{"formula": "Na2MgSnS4", "sg": "I-42m, no. 121", "xc": "BLYP+D3", "remark": "without LO-TO splitting", "highest phonon wavenumber at q = 0 (without LO–TO splitting) [cm^-1]": 372}
{"formula": "SrPbSO6", "sg": "P312, no. 149", "xc": "HISS+SOC", "remark": "without LO-TO splitting", "highest phonon wavenumber at q = 0 (without LO–TO splitting) [cm^-1]": 797}
{"formula": "Hf4Ta4Ti7Mn", "sg": "P-43m, no. 215", "xc": "SevenNet-l3i5 (machine-learned potential)", "remark": "without LO-TO splitting", "highest phonon wavenumber at q = 0 (without LO–TO splitting) [cm^-1]": 174}
{"formula": "PbSnZn2Te4", "sg": "C2/m, no. 12", "xc": "DFT (LDA)", "remark": "without LO-TO splitting", "highest phonon wavenumber at q = 0 (without LO–TO splitting) [cm^-1]": 134}